Calculated properties

We ran PET-OMAD-S (machine-learned potential) on SnGePb3Si3 (space group Cm) (remark: doubtful: the cell and its end members may not have kept one structure) and found that its enthalpy of mixing ΔH_mix from the P-42m end members SnGeSi6 and SnGePb6 is 160.2 meV per atom.